With rev-vdW-DF2, we obtain for WHfS4 (#35) a mean atomic volume of 20 A^3/atom.
Calculations on YTiCo (#129) with DFT (r2SCAN) yield an E_f of -0.1 eV/atom.